Simulation summary

r²SCAN+rVV10 gives an orthorhombic Si2CN4 (100)/hexagonal Co (10-11) stack, which rearranged (remark: this method missed its lab check) a static permittivity of the film along the normal of 5.12. r²SCAN+rVV10 predicts that an orthorhombic AlGaN2 (010)/orthorhombic NiSi (011) stack (remark: this method missed its lab check) has a static permittivity of the film along the normal of 8.76.